Simulation summary

| compound | space group | case | functional | result |
|---|---|---|---|---|
| Dy3CoGaS7 | P63, no. 173 | - | DFT-r2SCAN | Vzz(Co) -9.86 ×10²¹ V/m²; asymmetry parameter of the electric field gradient at Co 0.30; absolute value of eQV_zz/h at the cobalt nucleus 100 MHz; highest pure quadrupole resonance frequency of cobalt 21.3 MHz; Vzz(Ga) -0.36 ×10²¹ V/m²; asymmetry parameter of the electric field gradient at Ga 0.21 |
| LaY4 | R-3m, no. 166 | - | DFT-HSE06 | density of states N(E) averaged over approximately EF ± 0.2 eV 1.342 states/eV per atom; Hill shear modulus 15.54 GPa; aggregate Young's modulus Y (VRH) 40.52 GPa; elastic tensor component C11 59.88 GPa; elastic tensor component C12 25.10 GPa; elastic tensor component C13 17.86 GPa |
| La2CuAu | Pmc21, no. 26 | - | DFT-r2SCAN | Re εr at 633 nm wavelength -8.7; ε2 at 633 nm 13 |
| Cu2InAlS4 | I-42m, no. 121 | Mg-for-Cu substitution | r2SCAN with HSE06 band edges | trap level Et − Ev (+1/0) 1.73 eV; trap depth Ec − Et (+1/0) 0.03 eV |